formula & symmetry & functional & remark & result \\
\hline
AuPd₃Ba₈ & R-3m, no. 166 & r2SCAN+rVV10 & metallic, and in good metals electrons carry most of the heat & K/μ 2.13; longitudinal acoustic velocity 2.11 km/s; transverse elastic wave velocity v_t 1.14 km/s; average elastic wave velocity v_m 1.27 km/s; Debye characteristic temperature 106 K; minimal lattice thermal conductivity (k_min) 0.19 W/mK \\
Pt₇Co₃ & C2/m, no. 12 & r2SCAN+rVV10 & - & magnetization M 0.87 Bohr magnetons per atom \\